We ran MACE-MPA-0+D3(BJ) (machine-learned potential) on rhombohedral Bi$_2$ScAlO$_6$ (R3, no. 146) and found that its volume of the unit cell (hexagonal axes) is 375.1 Å³ and its number of formula units Z is 3.
When chalcopyrite CuTlSe$_2$ is calculated with CHGNet 0.3.0 (machine-learned potential), the volume of the unit cell is 420.0 Å³, the number of atoms in the cell is 16 and the volume per atom is 26.25 Å³.
When trigonal TlPtBiO$_6$ (P312, no. 149) is calculated with PET-MAD-S 1.6 (machine-learned potential), the volume of the unit cell (Z = 1) is 118.8 Å³.
When hexagonal Tb$_6$FeBi$_2$ (P-62m, no. 189) is calculated with DFT-PBEsol (remark: doubtful), the volume of the unit cell (9 atoms) is 238.7 Å³.
When tetragonal Al$_5$N$_2$P$_2$Sb (I-4m2, no. 119) is calculated with DFT-r2SCAN, the volume of the unit cell (Z = 2) is 338.0 Å³ and the volume per atom is 16.90 Å³.
We ran mBEEF on GaVO4 (I-4) and found that its volume of the unit cell is 240.1 Å³, its number of atoms in the cell is 12 and its volume per atom is 20.01 Å³.
We ran r²SCAN+U on Cs4KNiO4 (P21/c) and found that its volume of the unit cell is 1116 Å³ and its number of formula units Z is 4.
We ran DFT-r2SCAN on monoclinic Fr$_2$CsK$_3$I$_6$ (C2/m, no. 12) and found that its volume of the unit cell is 1259 Å³, its number of formula units Z is 2 and its volume per atom is 52.44 Å³.